First-principles data

a NiSi₂(111) contact to monolayer TiS₃ was studied in r2SCAN+rVV10 (remark: the sheet didn't stay whole), where its work per unit area to rigidly separate the interface equals 1.535 J m-2, its monolayer–substrate separation equals 2.279 angstrom and its WF of the contact equals 4.760 eV.

Within r2SCAN+rVV10, a 1T-TaSe₂ contact to monolayer ZrS₂ is found to have a work per unit area to rigidly separate the interface of 0.251 J m-2, a monolayer–substrate separation of 3.335 angstrom and a WF of the contact of 4.824 eV.

a Re(101̄0) contact to monolayer MoS₂ was studied in r2SCAN+rVV10, where its work per unit area to rigidly separate the interface equals 1.702 J m-2, its monolayer–substrate separation equals 2.266 angstrom, its WF of the contact equals 4.803 eV and its vacuum-level shift ΔE_vac upon sheet adsorption equals 0.045 eV.

Within r2SCAN+rVV10, monolayer antimonene on Zr(10-10) (remark: the sheet didn't stay whole) is found to have a work per unit area to rigidly separate the interface of 5.246 J m-2, a monolayer–substrate separation of 1.244 angstrom, a WF of the contact of 3.699 eV and a vacuum-level shift ΔE_vac upon sheet adsorption of 0.809 eV.

monolayer WS2 on Pb(110) was studied in r2SCAN+rVV10, where its work per unit area to rigidly separate the interface equals 0.396 J m-2, its monolayer–substrate separation equals 3.075 angstrom, its WF of the contact equals 3.744 eV and its vacuum-level shift ΔE_vac upon sheet adsorption equals 0.493 eV.

a Td-MoTe₂ contact to monolayer HfS₂ was studied in r2SCAN+rVV10, where its work per unit area to rigidly separate the interface equals 0.254 J m-2, its monolayer–substrate separation equals 3.32 angstrom, its WF of the contact equals 4.75 eV and its vacuum-level shift ΔE_vac upon sheet adsorption equals 0.392 eV.

Within r2SCAN+rVV10, a Mo(111) contact to monolayer HfS₂ is found to have a work per unit area to rigidly separate the interface of 2.204 J m-2, a monolayer–substrate separation of 1.642 angstrom, a WF of the contact of 4.003 eV and a vacuum-level shift ΔE_vac upon sheet adsorption of 1.022 eV.

Within r2SCAN+rVV10, a TaSe₂ contact to monolayer α-In₂Se₃ (octahedral In down) is found to have a work per unit area to rigidly separate the interface of 0.253 J m-2, a monolayer–substrate separation of 3.404 angstrom, a WF of the contact of 5.613 eV and a vacuum-level shift ΔE_vac upon sheet adsorption of -1.346 eV.